First-principles data

Compound	Space group	Theory	Remark	Result
NaTcMnAs₂	#119	r2SCAN	-	energy above hull 122 meV/atom; cohesive energy 3.66 eV/atom; states at Fermi level 0.38 per eV per atom; unenhanced Sommerfeld coefficient 4.45 mJ/(mol K²); density 5.58 g/cm³
Ca₂Pt₆Sb	#12	r2SCAN	-	energy above hull 46 meV/atom; cohesive energy 5.30 eV/atom; states at Fermi level 0.50 per eV per atom; unenhanced Sommerfeld coefficient 10.62 mJ/(mol K²); density 13.32 g/cm³; formation energy with spin-orbit coupling -0.721 eV/atom
Ba₃Al₂Sn₂	#71	r2SCAN	-	isochoric heat capacity (50 K) 90.3 J/(mol K); isochoric heat capacity (100 K) 135.8 J/(mol K); isochoric heat capacity (200 K) 161.0 J/(mol K); isochoric heat capacity (298 K) 168.0 J/(mol K); isochoric heat capacity (600 K) 172.9 J/(mol K); isochoric heat capacity (1000 K) 174.3 J/(mol K)
LaGa₃(BO₃)₄	#155	r2SCAN	-	vibrational entropy (50 K) 16 J/(mol K); vibrational entropy (100 K) 64 J/(mol K); vibrational entropy (200 K) 186 J/(mol K); vibrational entropy (298 K) 296 J/(mol K); vibrational entropy (600 K) 554 J/(mol K); vibrational entropy (1000 K) 782 J/(mol K)
CuAl₂ with 3/8 substitution of Cu atoms by Zn and 2/16 substitution of Al atoms by Sb	-	r2SCAN	it fails the test of stability	volume change on forming from the elements -1.27 %; heat of formation -0.00584 eV/atom; energy above competing phases 0.13 eV/atom
NiAu₆	#12	r2SCAN	-	energy above hull 78 meV/atom; cohesive energy 3.52 eV/atom; states at Fermi level 0.45 per eV per atom; unenhanced Sommerfeld coefficient 7.42 mJ/(mol K²); density 17.52 g/cm³
YAlWO₆	#163	r2SCAN	-	vibrational entropy (50 K) 9.9 J/(mol K); vibrational entropy (100 K) 36.0 J/(mol K); vibrational entropy (200 K) 98.1 J/(mol K); vibrational entropy (298 K) 154.8 J/(mol K); vibrational entropy (600 K) 285.3 J/(mol K); vibrational entropy (1000 K) 393.3 J/(mol K)
TiAsTe₄	#10	PBEsol+DMFT	-	electronic heat capacity coefficient γ 5.856 mJ/(mol K²)